Task: estimate the r2SCAN+rVV10 result for R-3 BaSnF6(10-10) on P21/c TaON(100).
Answer: work of separation 1.27 J/m², shortest distance across 1.94 Å and interface dipole -0.721 eV

Q: What does r2SCAN+rVV10 give for In3MgTl3Br8 [R-3m]?
A: The mean Bader charge (Tl) is 0.67 e, the mean Bader charge (Mg) is 1.72 e, the mean Bader charge (In) is 0.73 e and the mean Bader charge (Br) is -0.74 e.

Task: estimate the r²SCAN result for Zr4Ca3SrO12 [Pm] (remark: doubtful).
Answer: hole mass (harmonic mean over directions) 2.582 m_e

Q: What does r²SCAN give for SrGa2S4 [Cccm] (at 300 K)?
A: The median speed (heat carriers along the worst direction) is 1.8 km/s and the median lifetime (heat carriers along the worst direction) is 16 ps.

Q: What does r2SCAN+U and HSE06 give for Nb3FeBi6O18 [P1]?
A: The electronic permittivity is 5.54, the ionic permittivity is 54.5, the refractive index is 2.35, the birefringence is 0.075, the reflectance below the gap is 0.163 and the electronic polarisability is 55.1 Å³ per formula unit.

Q: What does r²SCAN give for La3NiAl3Sn2 [P-62m]?
A: The permittivity at 633 nm (ε1) is 4.0 and the permittivity at 633 nm (ε2) is 24.

Q: What does r²SCAN give for Ga3Ni [Pnma]?
A: The mean Bader basin volume (Ni) is 13.6 Å³ and the mean Bader basin volume (Ga) is 15.0 Å³.

Task: estimate the r2SCAN+rVV10 result for Ag2RhSr8 [C2/m].
Answer: resistivity times mean free path along worst axis 61.1 ×10⁻¹⁶ Ω m² and spin polarisation of current -31 %

Task: estimate the r²SCAN result for Ni9Zr2Sc [R-3m].
Answer: plasma frequency 2.64 eV, rms Fermi velocity 1.93 ×10⁵ m/s, resistivity times mean free path 15.9 ×10⁻¹⁶ Ω m², lowest plasma frequency 2.39 eV, highest plasma frequency 2.75 eV and resistivity times mean free path along best axis 14.9 ×10⁻¹⁶ Ω m²

Q: What does r²SCAN give for Al2Ga2Sr [I4/mmm]?
A: The quadrupole coupling size (Ga) is 2.72 MHz, the highest NQR line (Ga) is 1.36 MHz, the field gradient Vzz (Al) is -1.60 ×10²¹ V/m², the field gradient's asymmetry (Al) is 0.00, the quadrupole coupling size (Al) is 5.68 MHz and the highest NQR line (Al) is 1.70 MHz.

Q: What does r2SCAN+rVV10 give for cubic ScPd3(100)/orthorhombic MgB7(010) (remark: this method failed a lab check: work of separation)?
A: The work of separation is 2.99 J/m².

Q: What does r2SCAN with HSE06 band edges give for a F substitutional on O (F_O) in TiMg6O8 [Fm-3m] (24e site (0.23, 0, 0)) (remark: further charges may be stable)?
A: The zero phonon line (hole capture at charge 0) is 4.65 eV, the relaxation energy (hole capture at charge 0) is 0.97 eV, the mean phonon energy (hole capture at charge 0) is 77 meV, the lower bound on the Huang Rhys factor (hole capture at charge 0) is 12.6 and the emission peak if radiative (hole capture at charge 0) is 3.68 eV.

Q: What does r2SCAN with HSE06 band edges give for a N substitutional on O (N_O) in ZrHfCa2O6 [P2_1/c] (4e site (0.14, 0.2, 0.44)) (remark: further charges may be stable)?
A: The zero phonon line (electron capture at charge 0) is 3.59 eV, the relaxation energy (electron capture at charge 0) is 1.25 eV, the mean phonon energy (electron capture at charge 0) is 54 meV, the lower bound on the Huang Rhys factor (electron capture at charge 0) is 23.2 and the emission peak if radiative (electron capture at charge 0) is 2.34 eV.

Task: estimate the HSE result for AlB2N3 [Pm].
Answer: calculated widest gap near the Fermi level 4.536 eV and calculated gap between filled and empty levels 4.536 eV

Q: What does HSE give for Bi3TlLi2S6 [C2/m]?
A: The calculated band gap is 0.8 eV.

Q: What does r²SCAN give for LaCe3Pm2N6 [C2/m] (remark: 4f levels left out)?
A: The calculated band gap is 0.0 eV.

Q: What does r²SCAN give for MgSc2La [P4mm]?
A: The site moments (La) is 0.10 μB.

Q: What does r²SCAN give for Rh6HfGe3P [P-6m2]?
A: The electrons per atom (filled shells, Ge 4p) is 2.7, the band centre from the Fermi level (filled shells, Ge 4p) is -4.43 eV, the electrons per atom (filled shells, P 3p) is 3.4 and the band centre from the Fermi level (filled shells, P 3p) is -5.93 eV.

Q: What does M06-2X give for Zn2CdMgO4 [I-4m2] (biaxially strained by +1% in the (001) plane)?
A: The calculated band gap is 5.7 eV.

Task: estimate the r2SCAN+rVV10 result for Ag4RbCl7 [Immm].
Answer: absorption of a small sphere in water (400 to 700 nm) 7.4 μm²/μm³ and absorption of a small sphere in water (700 to 1350 nm) 39 μm²/μm³

Task: estimate the HSE result for the B3 ZnO(1 0 0) surface (a half-occupied layer of Zn termination above O, from the bulk band edges).
Answer: surface ionization energy 6.1 eV
In experiments on ZnO (P63mc), the surface ionisation energy is 7.3 eV (n-type, photoelectric emission).

Q: What does r²SCAN give for Ga4Pd2NiLa [R-3m]?
A: The unscreened plasma energy of free electrons is 4.91 eV, the least unscreened plasma energy over polarisations is 2.96 eV, the lowest plasmon is 13.76 eV, the plasmonic quality −ε1/ε2 at 633 nm is 0.07, the sunlight absorbed by an opaque piece is 40 % and the daylight through a 10 nm film is 31 %.

Q: What does r²SCAN give for Mg2CuBaSe4 [Cmcm]?
A: The elastic constant (C44) is 15.2 GPa, the elastic constant (C55) is 20.0 GPa and the elastic constant (C66) is 32.1 GPa.

Q: What does r²SCAN give for Zr6AlAs2 [P-62m]?
A: The elastic constant (C11) is 219 GPa, the elastic constant (C12) is 89.9 GPa, the elastic constant (C13) is 82.7 GPa, the elastic constant (C33) is 174 GPa and the elastic constant (C44) is 77.9 GPa.

Q: What does HSE give for Tb5CsS8 [C2/m] (remark: 4f levels left out)?
A: The calculated least direct gap is 3.11 eV.

Q: What does r2SCAN+rVV10 give for (NH4)2PaF7 [P21/c]?
A: The elastic constant (C11) is 96.7 GPa, the elastic constant (C12) is 20.4 GPa, the elastic constant (C13) is 26.5 GPa, the elastic constant (C22) is 66.3 GPa, the elastic constant (C23) is 32.3 GPa and the elastic constant (C33) is 51.9 GPa.

Q: What does r2SCAN+rVV10 give for Pd2Y5Te2 [Cmce]?
A: The wavelength (dip in reflectance) is 520 nm and the reflectance (dip in reflectance) is 26 %.

Q: What does GGA-PBEsol give for In6TiHfSc4 [I4/mmm] (biaxially strained by +1.5% in the (001) plane)?
A: The lowest optical phonon at the zone centre (negative if imaginary) is 68.13 cm⁻¹.

Q: What does HSE give for the BiKSTe(11-20) surface [R3m] (8.6 Å slab)?
A: The calculated smallest direct gap is 2.401 eV.

Task: estimate the r²SCAN result for SnZnLi2F6 [R3].
Answer: volume 11 Å³ per atom

Task: estimate the r2SCAN and r2SCAN+rVV10 result for Bi2Sn3Se6 [R-3m].
Answer: static permittivity 257

Task: estimate the r²SCAN result for Hf3Nb2Ga3 [P63/mcm].
Answer: states at Fermi level with spin-orbit coupling 0.37 per eV per atom